Calculated properties

At the r2SCAN+U level, Fe2Ti3W(PO4)6 (P1) shows an electron mass (at 5° from [111]) of 20 m_e.

At the HSE06 + spin-orbit coupling level, electrons as charge carriers in Ge4TeSe3 (#160) shows a highest power factor over relaxation time (with a coefficient of at least 100 microvolt per K, 300 K) of 4.0 ×10¹⁰ W/(m K² s), a highest power factor over relaxation time (with a coefficient of at least 100 microvolt per K, 600 K) of 19 ×10¹⁰ W/(m K² s) and a highest power factor over relaxation time (with a coefficient of at least 100 microvolt per K, 900 K) of 46 ×10¹⁰ W/(m K² s).